Calculations on a random alloy of Zr2Co0.5Ir0.5 (I4/mcm) with r²SCAN yield a mixing enthalpy of -1.3 meV per atom, an alloy interaction parameter of -0.015 eV per shared site, a theoretical density of 8.74 g cm⁻³ and a (V − V_Vegard)/V_Vegard of 0.2 %. With r2SCAN+rVV10, we obtain for a disordered solid solution of Mo₀.₈₈₉W₀.₁₁₁Se₂ (#194) a mixing enthalpy of -0.5 meV per atom, an alloy interaction parameter of -0.016 eV per shared site, a theoretical density of 7.07 g cm⁻³ and a (V − V_Vegard)/V_Vegard of 0.0 %. Calculations on a disordered solid solution of In₀.₄₉₂Ga₀.₅₀₈P (#216) with r2SCAN+rVV10 yield a mixing enthalpy of 21.8 meV per atom, an alloy interaction parameter of 0.174 eV per shared site, a theoretical density of 4.51 g cm⁻³ and a (V − V_Vegard)/V_Vegard of -0.2 %. With r²SCAN, we obtain for a disordered solid solution of Mn₀.₇₅Co₀.₂₅Pt₃ (#221) a mixing enthalpy of 7.0 meV per atom, an alloy interaction parameter of 0.150 eV per shared site, a net spin magnetic moment per atom of 1.09 μ_B/atom, a theoretical density of 17.93 g cm⁻³ and a (V − V_Vegard)/V_Vegard of 0.1 %. With r²SCAN, we obtain for a disordered solid solution of AgGa₀.₇₃₃Al₀.₂₆₇O₂ (#166) a mixing enthalpy of 3.7 meV per atom, an alloy interaction parameter of 0.075 eV per shared site, a theoretical density of 7.03 g cm⁻³ and a (V − V_Vegard)/V_Vegard of 0.0 %. Calculations on a disordered solid solution of Y₂Sc₂Ir₇Ge₆ (#229) with r²SCAN yield a mixing enthalpy of 5.1 meV per atom, an alloy interaction parameter of 0.087 eV per shared site, a theoretical density of 12.1 g cm⁻³ and a (V − V_Vegard)/V_Vegard of 0.0 %.